Calculated properties

| compound | symmetry | functional | result |
|---|---|---|---|
| CuTa2Te4 | Pm | r2SCAN+rVV10 | cell volume per atom 24.2 Å³/atom |
| MgCd3Te4 | Amm2 | r2SCAN and r2SCAN+rVV10 | highest linear electro-optical (Pockels) coefficient 5.44 pm/V; maximum electro-optic figure of merit n³r 95.1 pm/V; largest electro-optic n³r normalised to the permittivity along the field 10.0 pm/V |